CaAu(BF4)F6 in R-3 by r2SCAN+rVV10 => shear modulus 9 GPa, Young's modulus 23 GPa
Sc4Hf3NbN8 in R-3m by r²SCAN => shear modulus 184 GPa, Young's modulus 442 GPa, Poisson ratio 0.20, density 8.43 g/cm³, hydrostatic bulk modulus 249 GPa, universal anisotropy index 0.04
Sc2CoPt in P4/mmm by r²SCAN => shear modulus 60.8 GPa, Young's modulus 157 GPa, Poisson ratio 0.29, density 8.56 g/cm³, hydrostatic bulk modulus 126 GPa, universal anisotropy index 0.04
ordered Zr1.5Ti0.5Pd in P4mm by r²SCAN => shear modulus 48.7 GPa, Young's modulus 130 GPa, Poisson ratio 0.34, density 7.78 g/cm³, hydrostatic bulk modulus 133 GPa, universal anisotropy index 0.85
ZrCu2Sr2S5 in C2/m by r²SCAN => shear modulus 34.4 GPa, Young's modulus 87.2 GPa, Poisson ratio 0.27, density 4.44 g/cm³, hydrostatic bulk modulus 61.9 GPa, universal anisotropy index 0.54
CaLa2Co2 in Cmmm by r²SCAN => shear modulus 13.7 GPa, Young's modulus 34.6 GPa, Poisson ratio 0.27, density 4.99 g/cm³, hydrostatic bulk modulus 21.8 GPa, universal anisotropy index 1.4
C5H4CoNO3P in P21/c by r2SCAN+rVV10 => shear modulus 11.1 GPa, Young's modulus 28.9 GPa, Poisson ratio 0.31, density 2.28 g/cm³, hydrostatic bulk modulus 23.6 GPa, universal anisotropy index 2.4
Ba4CaZnSe2O12 in R-3m by r²SCAN => shear modulus 64 GPa, Young's modulus 165 GPa
GaPd4Y2Ge3 in P-4m2 by r²SCAN => shear modulus 35.6 GPa, Young's modulus 97.6 GPa, Poisson ratio 0.37, density 8.13 g/cm³, hydrostatic bulk modulus 126 GPa, universal anisotropy index 0.42
MoYB3 in P21/m by r²SCAN => shear modulus 162 GPa, Young's modulus 385 GPa
In2ZnPt2PdHf3 in Amm2 by r²SCAN => shear modulus 70.6 GPa, Young's modulus 184 GPa, Poisson ratio 0.30, density 13.3 g/cm³, hydrostatic bulk modulus 152 GPa, universal anisotropy index 0.22
Zn2PdMg in I4/mmm by r²SCAN => shear modulus 43.5 GPa, Young's modulus 115 GPa, Poisson ratio 0.32, density 7.35 g/cm³, hydrostatic bulk modulus 106 GPa, universal anisotropy index 4.8